DFT results

formula  symmetry  case  theory  remark  result
CrI$_{3}$  R$\bar{3}$  -  r²SCAN+U+rVV10  -  C$_{11}$ 48.7 GPa; C$_{12}$ 11.6 GPa; C$_{13}$ 5.8 GPa; C$_{33}$ 23.8 GPa; C$_{44}$ 6.3 GPa; C$_{14}$ -0.1 GPa
tetragonal MgF$_{2}$(100)/rhombohedral LaAlO$_{3}$(11$\bar{2}$0) junction  -  -  r²SCAN+rVV10  -  work of separation (WoS) 1.85 J m⁻²; shortest distance across the interface 1.93 Å; interfacial dipole energy 0.72 eV
RhIn/GaN(000$\bar{1}$)  -  -  r2SCAN meta-GGA  -  interfacial energy 1.55 J m⁻²
Gd2Si2O7  C2/m  temperature: 300  Boltzmann equation in the hybrid HSE06  without scattering by spins  direction-averaged lattice thermal conductivity κ$_{lat}$ at room temperature from the HSE06 phonon BTE 7.16 W/m-K; lowest directional lattice thermal conductivity at room temperature from the Boltzmann transport equation with HSE06 5.01 W/m-K; highest-to-lowest directional ratio of lattice thermal conductivity κ$_{l}$ at room temperature obtained by solving the BTE with HSE06 1.84
Mn2FeGe3  Cmmm  -  r2SCAN meta-GGA  -  V/N 14.9 Å^3/atom
ZnCd$_{2}$S$_{3}$  Cmc2$_{1}$  -  DFT (PBEsol)  -  low-frequency dielectric constant 9.5
Cd$_{6}$SSe$_{2}$Te$_{3}$  Cm  -  DFT-LDA  -  calculated width of the largest electronic gap close to E$_{F}$ 0.222 eV; calculated HOMO-LUMO energy gap ΔE$_{HL}$ 0.222 eV
Ba$_{2}$Pt$_{6}$InGa  R$\bar{3}$m  -  r2SCAN meta-GGA  -  N(E$_{F}$) 0.20 per eV per atom
CaY2Zn9  R-3m  -  r2SCAN meta-GGA  -  modulus of rigidity 41.1 GPa; modulus of elasticity 104 GPa; ν 0.27; crystallographic density D$_{x}$ 6.20 g/cc; K 74.1 GPa; universal elastic anisotropy index 0.05
MgCdZnHgTe$_{4}$  Pmm2  -  HSE06 hybrid DFT  -  calculated lowest direct band-gap energy E$_{dir}$ 1.472 eV
CsKNaSb  P$\bar{3}$m1  300 K  r²SCAN+rVV10  -  phonon frequency at which cumulative κ$_{lat}$ reaches 50% of the total 26 1/cm; phonon frequency at which cumulative κ$_{lat}$ reaches 90% of the total 70 1/cm
Rb$_{2}$SrCaAs$_{2}$  P$\bar{4}$m2  -  HSE06 hybrid DFT  -  calculated direct gap E$_{g}$^dir 1.94 eV; calculated E$_{gap}$ with SO coupling 1.77 eV
MnFe$_{3}$O$_{4}$  P$\bar{1}$  -  r²SCAN+U  -  modulus of rigidity 58 GPa; modulus of elasticity 156 GPa
Y4MgZn2Al  R-3m  -  r2SCAN meta-GGA  -  shortest Y–Al distance 3.06 Å; shortest Y–Zn distance 3.07 Å; shortest Y–Mg distance 3.18 Å
SrZnF$_{6}$  P$\bar{1}$  -  r2SCAN meta-GGA  -  modulus of rigidity 20.8 GPa; modulus of elasticity 51.9 GPa; ν 0.25; crystallographic density D$_{x}$ 4.24 g/cc; K 32.0 GPa; universal elastic anisotropy index 2.2
Ni$_{2}$Pt$_{3}$  I4/mmm  -  r2SCAN meta-GGA  -  crystallographic density D$_{x}$ 17.19 g/cc; signed distance to the hull of all other phases (positive above) 3 meV atom⁻¹; atomisation energy per atom 5.39 eV/atom; N(E$_{F}$) 0.89 per eV per atom